compound & space group & system & theory & remark & result \\
\hline
Cs2 H6 K1 Rh1 & Fm-3m, no. 225 & - & r²SCAN & - & ΔE(VB1–VB2) 0.00 eV \\
B2 Ba1 Be2 Ca1 F2 O6 & P-3c1, no. 165 & - & r²SCAN & - & average Bader volume per Ba atom 22.4 Å³; average Bader volume per Ca atom 11.6 Å³; average Bader volume per Be atom 1.3 Å³; average Bader volume per B atom 1.5 Å³; average Bader volume per O atom 14.6 Å³; average Bader volume per F atom 12.7 Å³ \\
Fe1 N1 Ti3 & Cmcm, no. 63 & - & PET-OMat-S (machine-learned potential) & - & atomic volume 12.7 Å^3/atom \\
B1 S1 Se1 & P-1, no. 2 & - & r2SCAN+rVV10 & - & electron effective mass along a direction 22° from [1−1−1] 1.4 m₀; conduction-band effective mass at 14° to the b direction 2.3 m₀; electron effective mass along a direction 23° from [101] 12 m₀ \\
Ca3 Mo2 O7 & Cc, no. 9 & at 600 K & r2SCAN+U & - & cubic anharmonicity of the forces at classical thermal amplitudes as a percentage of the harmonic term 22; percent 4-phonon contribution to τ⁻¹ of heat-carrying phonons 9; coherence contribution to lattice thermal conductivity in percent 32 \\
Rb2NpI5Cl & I4mm & - & r2SCAN+rVV10 & - & heat of formation -1.57 eV atom⁻¹ \\
Ca2 Co1 Hf1 O6 & P21/c, no. 14 & - & r2SCAN+U & Some of its fitted couplings may be false, so none of these values can be relied on & Curie-Weiss temperature θ_CW -3.7 K \\
double perovskite NaPr2IrO6 & - & - & r²SCAN & - & Na-site V_zz 1.00 ×10²¹ V/m²; η_Q(Na) 0.54; Na quadrupolar coupling magnitude 2.51 MHz; Na NQR frequency ν_NQR (highest line) 1.31 MHz \\
Cs3 Er1 O8 V2 & P-3m1, no. 164 & - & GGA-PBEsol & - & largest local spin magnetic moment μ_spin 2.858 μB \\
RbNaZn2Sb2 & P-3m1 & - & r2SCAN+rVV10 shifted to the HSE06 gap & - & computed offset of the absorption onset above the band gap 0.15 eV; direct-transition absorption onset at α = 10 × 10⁴ cm⁻¹ 1.83 eV; absorption coefficient at 589 nm from direct transitions 12 per μm; ideal PCE at 0.5 μm absorber thickness (direct transitions only) 28.5 % \\
C1 Cr2 La1 Si2 & P4/mmm, no. 123 & - & r²SCAN & - & logarithmic derivative of the magnetic moment with respect to volume 1.61; bulk modulus B 138 GPa \\
Fm-3m Ag(110) on R3c BiFeO3(11-20) & - & - & r2SCAN+rVV10 & - & shortest film–substrate distance 2.27 Å \\
Al3 Au4 Cu1 & I4/mmm, no. 139 & - & r²SCAN & - & L* value 88; redness (a*) -1; CIELAB b* 0.00; CIELAB chroma C* 1 \\
Hg2P2O7·2H2O & P-1 & (110) surface & r2SCAN+rVV10 & - & surface formation energy 0.44 J/m2 \\
Ca5 Cd1 Se6 & C2/m, no. 12 & - & r2SCAN+rVV10 shifted to the HSE06 gap & - & refractive index in the long-wavelength limit 2.36; high-frequency dielectric constant 5.55; real part of the complex refractive index at 589 nm 2.49; Δn(λ → ∞) 0.002; birefringence at a wavelength of 589 nm 0.003; V-number 12 \\
Li3 P11 & Cm, no. 8 & - & r²SCAN & - & hole effective mass at 11° from the a axis 0.45 m₀; hole eff. mass (b direction) 0.85 m₀; m_h* (11° from c*) 1.3 m₀ \\